BLa3O9W (space group P63), electrons by r2SCAN + spin-orbit coupling (remark: The electrons are so heavy that they may hop rather than move in bands, which the calculation assumes) → Seebeck coefficient at 900 K and a carrier concentration of 1e+18 cm⁻³ -761 μV/K, Seebeck coefficient at 900 K and a carrier concentration of 1e+19 cm⁻³ -563 μV/K, Seebeck coefficient at 900 K and a carrier concentration of 1e+20 cm⁻³ -364 μV/K, Seebeck coefficient at 900 K and a carrier concentration of 1e+21 cm⁻³ -162 μV/K